First-principles data

1. LaPdPb (#187): SCAN+rVV10 cell volume V 76.02 Å³, number of atoms in the cell 3
2. NaNbSe2 (#194): r²SCAN cell volume V (8 atoms) 163.4 Å³
3. ScGe2SbS5 (#156): rev-vdW-DF2 cell volume V (9 atoms) 192.5 Å³
4. MgHgS2 (P-4m2): r²SCAN+rVV10 cell volume V 85.16 Å³, number of atoms in the cell 4
5. Ta5Si2B (#69): PBE cell volume V 967.0 Å³, number of atoms in the cell 64
6. MoSe2Cl12 (#43): r²SCAN+U+rVV10 cell volume V (120 atoms) 3067 Å³
7. Co2GaBiO6 (R3): SevenNet-0 (machine-learned potential) (remark: not the ground state) cell volume V (hexagonal axes) 333.1 Å³, number of atoms in the cell 30
8. hcp sodium: PBE cell volume V 73.80 Å³, number of atoms in the cell 2